Compound	Symmetry	Method	Remark	Net magnetic moment [μB/formula unit]
Ca4Co3NiO4	Fmmm	DFT-HSE06	another spin order may be lower	3.0
MnFeHfGe2	I-4m2	DFT-r2SCAN	another spin order may be lower	5.42
Heusler TaCo2Al	-	DFT-r2SCAN	-	2.0
TaFeNi2	P4/mmm	DFT-PBEsol	-	0.8
HfZr2O6	R-3m	DFT-r2SCAN	-	0.00
copper indium ditelluride	Pna2_1	DFT-PBE	-	0.00
Al2S3	Cc	DFT-r2SCAN	-	0.00
Cu4SnSiO8	I-4	LDA+U	another spin order may be lower	4.00
In2GaO4	Fd-3m	DFT-r2SCAN	-	0.00
PbGa2S4	I4	r²SCAN+rVV10	-	0.00
Pd5RuTe4	C2	DFT-r2SCAN	-	0.00
Mg2Hg	P4/nmm	DFT-r2SCAN	-	0.00
RbCdAs	P6_3/mmc	DFT-r2SCAN	-	0.00
CrOF3	P41	r²SCAN+U	-	1.0
RbGaTe2	I4/mcm	DFT-PBE	-	0.00
Sn5Te6	R-3m	vdW-DF-cx	-	0.00
MgNb2B5	Cmcm	DFT-PBE	-	0.00
Li3AgB4	P-6m2	r²SCAN+rVV10	-	0.00
Lu2IrCo	P4/mmm	DFT (LDA)	-	0.00
Y3VCo8	R3m	DFT-r2SCAN	-	8.88
Mn4As2Se	Cmcm	DFT-r2SCAN	-	0.00
CoPd3	P63/mmc	optPBE-vdW	-	3.07
BGGS	P1	r²SCANh	-	0.00
nickel(II) metavanadate	P4_2/mnm	r²SCAN+U	-	0.00